In5GaAl2N6Sb2 (Pm) / PET-MAD-S 1.6 (machine-learned potential) / cell volume 274.1 Å³ / number of formula units Z 1
ZrTi2GeO8 (Pm) / PBEsol / unit-cell volume 205.5 Å³ / number of atoms in the cell 12 / volume per atom 17.12 Å³